Simulation summary

compound, symmetry, functional, remark, result
MAX-phase Zr2InN, -, SevenNet-0 (machine-learned potential), -, cell volume V (8 atoms) 142.0 Å³
ScIn2GaAl3N7, Cm, r2SCAN, -, cell volume V 348.7 Å³; number of formula units Z 2
BaAg2Cl8, I422, SevenNet-l3i5 (machine-learned potential), -, cell volume V 690.8 Å³; number of formula units Z 2
AlCr2TiN4, P4/mmm, r2SCAN, -, cell volume V 71.20 Å³; number of atoms in the cell 8
Rh2FeSb, I4/mmm, SevenNet-l3i5 (machine-learned potential), -, cell volume V 121.6 Å³; number of formula units Z 2
Pt2AgSn, Fm-3m, HSE06, -, cell volume V (16 atoms) 269.8 Å³
Pt2PdGa, Fmmm, MACE-MPA-0 (machine-learned potential), -, cell volume V (Z = 8) 490.3 Å³; volume per atom 15.32 Å³
zirconium(IV) selenide, P2_1/m, GFN1-xTB (tight binding), doubtful: it relaxed to a cell whose proportions differ from the given one's by over 8%, cell volume V 139.3 Å³; number of formula units Z 2